With r²SCAN, we obtain for Y₃Au₂Si₄ (C2/m) a bulk resistivity times mean free path along the axis where the product is largest of 27.5 ×10⁻¹⁶ Ω m².
Calculations on MgBeSe₂ (I-42d) with G0W0 from r2SCAN (with r2SCAN's spin-orbit coupling added) yield a calculated G0W0+SOC direct band gap of 4.43 eV and a smallest vertical gap minus band gap by single-shot GW including spin-orbit effects of 0.00 eV.
Calculations on Sr₃FeN₃ (P6₃/m) with r²SCAN yield an average QTAIM charge of Sr of 1.37 e, an average QTAIM charge of Fe of 0.81 e and an average QTAIM charge of N of -1.61 e.
With r2SCAN+rVV10, we obtain for TiVS₂Se₂ (P-3m1) (remark: without LO-TO splitting) a highest-frequency Γ mode without LO–TO splitting of 398 cm^-1.